{"compound": "HfPd3Si4", "space_group": "No. 6", "method": "PBEsol", "mean first-shell distance at the Pd site [Å]": 2.554}